Calculated properties

[DFT (PBEsol)] Al4CoRh5(110) in No. 123, 4.2 Å slab: magnetic moment per atom = 0.27 μB per atom
[r2SCAN meta-GGA] CoH12IrY2 in No. 166: magnetic moment per atom = 0.00 μB per atom